Formula & Space group & Theory & σ$_{abs}$/V for a small spherical nanoparticle in water at λ = 400–700 nm [μm²/μm³] & σ$_{abs}$/V for a small spherical nanoparticle in water at λ = 700–1350 nm [μm²/μm³] \\
\hline
BaAg2In10 & Fmmm & r²SCAN & 8.2 & 2.2 \\